monoclinic Li2U2ZrS6 (C2/m) | DFT (r2SCAN) | calculated band gap in the presence of spin-orbit coupling: 0.00 eV